- TiMo2Mn (space group F-43m, no. 216), using the WMo2Mn cell parameters: r²SCAN frequency of the lowest Γ-point optical mode (negative values denote imaginary frequencies) 218.5 1/cm